We ran r2SCAN+rVV10 on Sn$_{2}$As$_{2}$Te$_{5}$ in P$\bar{3}$m1 (biaxially strained by -1.5% in the (0001) plane, cell otherwise fixed) and found that its energy relative to the unstrained cell is 4.939 meV/atom and its mean in-plane stress, positive in tension is -1.802 GPa.
We ran PET-OMat-S (machine-learned potential) on ε-cobalt metal in P4$_{1}$32 (-1.5% (110) biaxial strain) and found that its energy relative to the unstrained cell is 4.849 meV/atom and its mean in-plane stress, positive in tension is -4.774 GPa.
We ran PET-OMat-S (machine-learned potential) on ordered SnS$_{0.25}$Se$_{0.25}$Te$_{0.5}$ in R3m (biaxially strained by +3.6% in the (11$\bar{2}$0) plane, cell otherwise fixed) (remark: doubtful: the cells may differ in a second way, such as a distortion that only some of them made, so their differences needn't come from the stated change) and found that its energy relative to the unstrained cell is 14.11 meV/atom.
We ran r²SCAN on NbP2 in C2/m (+3.6% uniaxial strain along [010]) and found that its energy relative to the unstrained cell is 14.20 meV/atom and its uniaxial stress, positive in tension is 7.576 GPa.